First-principles data

α-BiTaO4, point defect Zr_Ta by the study of a defect (r²SCAN, against HSE06's band edges) -> dopant formation energy at mid-gap 0.18 eV